crystal, space group, case, theory, result
GeSi5C5Sn, P3m1, +1.6% biaxial strain in the (0001) plane, DFT-PBEsol, lowest optical phonon at the zone centre (negative if imaginary) 70.58 cm⁻¹
Rh3Ir, Pm-3m, +1.5% uniaxial strain along [001], GAM, lowest optical phonon at the zone centre (negative if imaginary) 163.3 cm⁻¹
Mg2ZrN2 (magnesium zirconium nitride), "P-3m1, No. 164", -2% uniaxial deformation along [0001], PET-OMat-S (machine-learned potential), lowest optical phonon at the zone centre (negative if imaginary) 169.1 cm⁻¹
Au-Cu compound AuCu4, "I4/m, No. 87", -, DFT-PBEsol, lowest optical phonon at the zone centre (negative if imaginary) 122.3 cm⁻¹
BaMgAsBr, "P4/nmm, No. 129", +2% equibiaxial strain in (110), DFT-PBEsol, lowest optical phonon at the zone centre (negative if imaginary) 35.01 cm⁻¹; mean electronic relative permittivity 7.268; long-wavelength refractive index (mean over directions) 2.696
Ga5AlPAs5, P3m1, -, PET-OMat-S (machine-learned potential), lowest optical phonon at the zone centre (negative if imaginary) 37.47 cm⁻¹; mean lattice thermal conductivity at 300 K 25.49 W/(m K); lattice thermal conductivity across the c axis at 300 K 28.47 W/(m K); lattice thermal conductivity along the c axis at 300 K 19.53 W/(m K); mean lattice thermal conductivity at 300 K with a single isotope of each element 25.90 W/(m K)
SnGe6Si, "P3m1, No. 156", under 0.5 GPa pressure, DFT-PBEsol, lowest optical phonon at the zone centre (negative if imaginary) 40.61 cm⁻¹
cinnabar-type HgO, -, +0.8% uniaxial deformation along [0001], rVV10, lowest optical phonon at the zone centre (negative if imaginary) 36.68 cm⁻¹
Ga4AsBi3, P-43m, -, DFT (LDA), lowest optical phonon at the zone centre (negative if imaginary) 36.11 cm⁻¹
Ge2STe, R-3m, -, PET-OMAD-S (machine-learned potential), lowest optical phonon at the zone centre (negative if imaginary) -93.23 cm⁻¹
HfZr2C3 (hafnium zirconium carbide), "P3m1, No. 156", -0.8% equibiaxial strain in (0001), SevenNet-l3i5 (machine-learned potential), lowest optical phonon at the zone centre (negative if imaginary) 70.80 cm⁻¹
Ta-Pd compound Ta2Pd, "I4/mmm, No. 139", -, DFT (r2SCAN), lowest optical phonon at the zone centre (negative if imaginary) 94.75 cm⁻¹
AuBiS2 (gold bismuth sulfide), "R-3m, No. 166", +0.75% equibiaxial strain in (0001), WC, lowest optical phonon at the zone centre (negative if imaginary) 42.54 cm⁻¹
InAl2GaAs2Sb2, "Pm, No. 6", +1.5% equibiaxial strain in (010), PET-OMAD-S (machine-learned potential), lowest optical phonon at the zone centre (negative if imaginary) 38.97 cm⁻¹
A15 V3Al, -, -, MACE-MPA-0 (machine-learned potential), lowest optical phonon at the zone centre (negative if imaginary) 74.60 cm⁻¹
K3Bi3Te2SSe3, "Cm, No. 8", -, hybrid DFT (HSE06), lowest optical phonon at the zone centre (negative if imaginary) 31.05 cm⁻¹
SbSI, "C2/m, No. 12", -, rVV10, lowest optical phonon at the zone centre (negative if imaginary) 29.82 cm⁻¹
D022 VNi3, -, strained +2.25% in shear between [100] and [001], PET-OMat-S (machine-learned potential), lowest optical phonon at the zone centre (negative if imaginary) 201.5 cm⁻¹
Mn-Co-Zn compound MnCoZn4, "P4/mmm, No. 123", -, DFT-PBEsol, lowest optical phonon at the zone centre (negative if imaginary) 89.32 cm⁻¹
Nb-Au compound NbAu2, "Cmcm, No. 63", -, MACE-MPA-0 (machine-learned potential), lowest optical phonon at the zone centre (negative if imaginary) 53.54 cm⁻¹
Ba-La-In compound BaLaIn2, "P4/mmm, No. 123", -, DFT-PBEsol, lowest optical phonon at the zone centre (negative if imaginary) 65.60 cm⁻¹
Ti-Mg compound Ti3Mg5, "Pmmm, No. 47", keeping the Ti3In5 lattice, MACE-MPA-0 (machine-learned potential), lowest optical phonon at the zone centre (negative if imaginary) 125.6 cm⁻¹
FeNi2Te4 (iron nickel telluride), "C2/m, No. 12", -, DFT-PBEsol, lowest optical phonon at the zone centre (negative if imaginary) 57.78 cm⁻¹
CsRbAu2O4 (cesium rubidium gold oxide), "Amm2, No. 38", under 2 GPa pressure, hybrid DFT (HSE06), lowest optical phonon at the zone centre (negative if imaginary) 57.38 cm⁻¹